First-principles data

[r²SCAN] Ba5Mg (C2/m): conventional cell volume = 695.0 Å³, number of formula units Z = 2
[GGA-PBEsol] NbMo4 (Fmmm): conventional cell volume (20 atoms) = 314.3 Å³
[HSE] SnCuHf2 (P4/mmm): conventional cell volume = 77.34 Å³, number of atoms in the cell = 4
[GGA-PBEsol] IrNiPb4 (P4/mmm): conventional cell volume (6 atoms) = 139.9 Å³, volume per atom = 23.31 Å³
[GGA-PBE] NiAl (nickel monoaluminide) (Pmmn): conventional cell volume = 50.51 Å³, number of formula units Z = 2
[PBE+D4] Cu2NI (C2): conventional cell volume (8 atoms) = 159.5 Å³, volume per atom = 19.93 Å³
[PET-MAD-S 1.6 (machine-learned potential)] NiAs-type nickel polonide: conventional cell volume (Z = 2) = 80.83 Å³
[r²SCAN+rVV10] CdIn2SnP4 (I-42m): conventional cell volume (Z = 2) = 405.4 Å³
[RPBE] ordered Si0.5Ge0.5 (P63/mmc): conventional cell volume (4 atoms) = 76.43 Å³
[AM05] hexagonal-diamond germanium (P63/mmc): conventional cell volume (4 atoms) = 93.89 Å³
[r²SCAN+rVV10] ZnSnSb2 (zinc tin antimonide) (F-43m): conventional cell volume (Z = 16) = 1985 Å³, volume per atom = 31.01 Å³
[MACE-MPA-0 (machine-learned potential)] Zn4SSe2Te (Pmm2): conventional cell volume (8 atoms) = 194.2 Å³